Q: What does DFT (r2SCAN) give for orthorhombic Ag1 Ba1 O9 P3 (P212121, orthorhombic)?
A: The electron DOS mass mde is 0.55 m0, the CB effective density of states at 300 K is 1e+19 cm^-3, the energy separation between the two lowest conduction bands is 0.71 eV, the hole effective mass mp* is 36 m0, the mh* (DOS) is 20 m0 and the Nv at 300 K is 2.3e+21 cm^-3.

Q: What does hybrid DFT (HSE06) give for tetragonal Al1 As4 N1 Sb4 (I-4, tetragonal)?
A: The lowest ω_opt(Γ) (< 0 if imaginary) is 61.61 cm⁻¹.

Q: What does DFT (r2SCAN) give for monoclinic Co2 La2 Y3 (C2/m, monoclinic)?
A: The La 5d orbital occupancy per atom is 2.4, the normalized first moment of the occupied La 5d projected density of states about EF is -1.50 eV, the La 4f orbital occupancy per atom is 0.2, the normalized first moment of the occupied La 4f projected density of states about EF is -1.75 eV, the Y 4d orbital occupancy per atom is 1.9 and the normalized first moment of the occupied Y 4d projected density of states about EF is -1.61 eV.

Task: estimate the r2SCAN+rVV10 result for triclinic C20H14CuO10 (P-1, triclinic).
Answer: magnetization 0.028 T

Task: estimate the DFT (PBEsol) result for orthorhombic C1 F1 N2 Sc1 (Cmcm, orthorhombic).
Answer: lowest ω_opt(Γ) (< 0 if imaginary) 126.8 cm⁻¹, mean electronic dielectric constant ε∞ 5.132 and static refractive index n(0) averaged over directions 2.265

Q: What does linear response in r2SCAN give for Mg2In7 (C2/m) (spin-orbit: if heavy)?
A: The EPC constant λ is 0.776.

Q: What does r2SCAN+rVV10 shifted to the HSE06 gap give for trigonal Br3 I4 Nb3 S1 (P3m1, trigonal)?
A: The refractive index in the long-wavelength limit is 2.81, the clamped-ion dielectric permittivity ε(∞) is 7.87, the n at 589 nm is 2.81, the birefringence Δn at long wavelengths is 0.446, the birefringence at 589 nm is 0.127 and the photon energy hν at the 1 per micron onset of direct absorption is 1.52 eV.

Q: What does r2SCAN+rVV10 give for monoclinic I6 In5 Rb1 (C2/m, monoclinic)?
A: The first-neighbor distance r(In–I) is 3.42 Å and the first-neighbor distance r(Rb–I) is 3.55 Å.

Q: What does r2SCAN+U give for monoclinic Ga2 Ni1 O6 V1 (C2/c, monoclinic)?
A: The elastic shear modulus is 73.5 GPa, the elastic modulus (E) is 194 GPa, the Poisson's ratio (μ) is 0.32, the ρ_calc is 5.37 g/cm3, the bulk modulus is 175 GPa and the AU is 0.37.

Q: What does r2SCAN+rVV10 give for Hf2TiTe6 (C2/m)?
A: The V/N is 30.6 Å3/atom.

Task: estimate the DFT (r2SCAN) result for In7Sb (Fm-3m) (remark: elastically unstable).
Answer: ρ_calc 7.18 g/cm3

Task: estimate the HISS+SOC result for trigonal Pt1 S1 Se3 Zr1 (P3m1, trigonal) (+2.25% biaxial strain in the (0001) plane).
Answer: calculated band-gap energy 0.77 eV